{"compound": "Pb₃SnC₂Ge₂", "space_group": "Pmm2", "system": "+1.6% biaxial (001) strain at constant perpendicular cell length", "method": "rMS-RPBEl", "near-Fermi-level density of states (DOS, window half-width ≈ 0.2 eV) [states/eV per atom]": 0.281}
{"compound": "AlCo₂Si₂", "space_group": "P3̄m1", "method": "HSE06 hybrid DFT", "near-Fermi-level density of states (DOS, window half-width ≈ 0.2 eV) [states/eV per atom]": 0.219, "GH [GPa]": 111.2, "Young's modulus (Voigt–Reuss–Hill average) [GPa]": 282.3, "c11 [GPa]": 349.9, "c12 [GPa]": 104.7, "c13 [GPa]": 123.7}